First-principles data

Compound	Space group	Theory	Remark	Result	experiment
Sr3MnN3	Cmcm, #63	r2SCAN	-	energy above the convex hull 16 meV/atom; cohesive energy 4.15 eV/atom; theoretical density 4.77 g cm⁻³	-
LiPaBr5	C2/c	r2SCAN+rVV10	-	energy above the convex hull 70 meV/atom; cohesive energy 3.91 eV/atom; theoretical density 4.35 g cm⁻³; formation energy per atom including spin-orbit coupling -1.633 eV/atom	-
Ga2CrPuO8	Cmmm	r2SCAN	-	energy above the convex hull 126 meV/atom; cohesive energy 5.14 eV/atom; theoretical density 7.24 g cm⁻³; formation energy per atom including spin-orbit coupling -2.250 eV/atom	-
monoclinic HfMo2O8	C2/c, #15	r2SCAN	-	energy above the convex hull 0.0 meV/atom; cohesive energy 6.22 eV/atom; theoretical density 5.83 g cm⁻³; formation energy per atom including spin-orbit coupling -2.546 eV/atom	-
C17H10N2O4	P-1, #2	r2SCAN+rVV10	-	energy above the convex hull 226 meV/atom; cohesive energy 5.53 eV/atom; theoretical density 1.54 g cm⁻³	-
C13H12HgN8	P-1, #2	r2SCAN+rVV10	-	energy above the convex hull 318 meV/atom; cohesive energy 4.79 eV/atom; theoretical density 2.33 g cm⁻³; formation energy per atom including spin-orbit coupling 0.131 eV/atom	-
CsRb3I4	Cmmm	r2SCAN+rVV10	-	energy above the convex hull 13 meV/atom; cohesive energy 2.86 eV/atom; theoretical density 3.68 g cm⁻³; formation energy per atom including spin-orbit coupling -1.706 eV/atom	-
SrCaSmBiO6	P-1, #2	r2SCAN	4f levels left out	energy above the convex hull 14 meV/atom; theoretical density 6.55 g cm⁻³; formation energy per atom including spin-orbit coupling -2.573 eV/atom	-
Cd2GeBr6	P-31m, #162	r2SCAN+rVV10	-	energy above the convex hull 10 meV/atom; cohesive energy 2.61 eV/atom; theoretical density 4.95 g cm⁻³	-
RaDyAgTe3	Cmcm, #63	r2SCAN+rVV10	4f levels left out	energy above the convex hull 0.0 meV/atom; theoretical density 7.38 g cm⁻³; formation energy per atom including spin-orbit coupling -1.444 eV/atom	-
β-LaSc3(BO3)4	R32, #155	r2SCAN	-	energy above the convex hull 110 meV/atom; cohesive energy 6.93 eV/atom; theoretical density 3.80 g cm⁻³	LaSc3(BO3)4 (phase not stated): density 3.8 g/cm³ (single crystal)
BaTiS3	Cmc21, #36	r2SCAN	-	energy above the convex hull 0.0 meV/atom; cohesive energy 5.06 eV/atom; theoretical density 3.99 g cm⁻³	-
Sr2Pd3O8	C2/m, #12	r2SCAN	-	energy above the convex hull 0.0 meV/atom; cohesive energy 4.36 eV/atom; theoretical density 5.76 g cm⁻³	-
PdP2O6	C2/c	r2SCAN	-	energy above the convex hull 29 meV/atom; cohesive energy 4.94 eV/atom; theoretical density 3.58 g cm⁻³	-
MnAl2(PO4)2F2·5H2O	P-1	r2SCAN+U	-	energy above the convex hull 0.0 meV/atom; theoretical density 2.51 g cm⁻³	-
Ca3AlP3	P21/c, #14	r2SCAN	-	energy above the convex hull 12 meV/atom; cohesive energy 4.12 eV/atom; theoretical density 2.44 g cm⁻³	-
NaHgAs	Fddd, #70	r2SCAN+rVV10	-	energy above the convex hull 20 meV/atom; cohesive energy 1.96 eV/atom; theoretical density 5.98 g cm⁻³; formation energy per atom including spin-orbit coupling -0.333 eV/atom	-
HfSnSi2O7	C2	r2SCAN	-	energy above the convex hull 97 meV/atom; cohesive energy 6.40 eV/atom; theoretical density 5.55 g cm⁻³; formation energy per atom including spin-orbit coupling -2.860 eV/atom	-
C18H16BNO4	Cc, #9	r2SCAN+rVV10	-	energy above the convex hull 188 meV/atom; cohesive energy 5.25 eV/atom; theoretical density 1.44 g cm⁻³	-
cubic LaH3	-	r2SCAN	-	energy above the convex hull 0.0 meV/atom; cohesive energy 3.41 eV/atom; theoretical density 5.45 g cm⁻³	density 5.36 g/cm³ (face-centred cubic)
Ba2CaOs3O12	C2	r2SCAN	-	energy above the convex hull 25 meV/atom; cohesive energy 5.47 eV/atom; theoretical density 7.36 g cm⁻³; formation energy per atom including spin-orbit coupling -1.895 eV/atom	-
Ag6Br5F	P3m1	r2SCAN+rVV10	-	energy above the convex hull 99 meV/atom; cohesive energy 2.74 eV/atom; theoretical density 5.85 g cm⁻³	-
C8H8Ag2N6O7S	Cc	r2SCAN+rVV10	-	energy above the convex hull 498 meV/atom; cohesive energy 4.48 eV/atom; theoretical density 2.58 g cm⁻³	-
SrPbBr4	P2/m, #10	r2SCAN+rVV10	-	energy above the convex hull 50 meV/atom; cohesive energy 3.52 eV/atom; theoretical density 4.74 g cm⁻³; formation energy per atom including spin-orbit coupling -1.640 eV/atom	-
BiCdBr	Cm	r2SCAN+rVV10	-	energy above the convex hull 68 meV/atom; cohesive energy 2.24 eV/atom; theoretical density 6.80 g cm⁻³; formation energy per atom including spin-orbit coupling -0.437 eV/atom	-
Sr4SbBr5	Immm, #71	r2SCAN+rVV10	-	energy above the convex hull 31 meV/atom; cohesive energy 3.92 eV/atom; theoretical density 4.05 g cm⁻³; formation energy per atom including spin-orbit coupling -2.118 eV/atom	-
KZn2Br5	P21/m, #11	r2SCAN+rVV10	-	energy above the convex hull 36 meV/atom; cohesive energy 2.69 eV/atom; theoretical density 3.87 g cm⁻³	-
FrK2Sc(PO4)2	P-3m1	r2SCAN	-	energy above the convex hull 0.0 meV/atom; theoretical density 4.24 g cm⁻³; formation energy per atom including spin-orbit coupling -2.771 eV/atom	-
Rb2NaAgF6	Fm-3m, #225	r2SCAN	-	energy above the convex hull 0.0 meV/atom; cohesive energy 3.44 eV/atom; theoretical density 4.32 g cm⁻³	-
BaYFeO4	Pnma	r2SCAN+U	-	energy above the convex hull 0.0 meV/atom; theoretical density 5.97 g cm⁻³	-
ZnVF5	P21/c, #14	r2SCAN+U	-	energy above the convex hull 43 meV/atom; theoretical density 4.10 g cm⁻³	-
BaLaAgTe3	Cmcm, #63	r2SCAN+rVV10	-	energy above the convex hull 0.0 meV/atom; cohesive energy 4.42 eV/atom; theoretical density 6.22 g cm⁻³; formation energy per atom including spin-orbit coupling -1.554 eV/atom	-